Simulation summary

Calculations on ZrCaO3 (R-3) with r²SCAN yield a strain ε of the best symmetry-retaining coincidence lattice with GaN(0001) of 1.2 %, a smallest commensurate supercell area on GaN(0001) with strain ≤ 2% of 26 Å², an epitaxial strain on GaN(0001) (best simple symmetry-preserving lattice match) of 1.2 % and a misfit strain for the best simple lattice match to GaN(0001) of 1.2 %.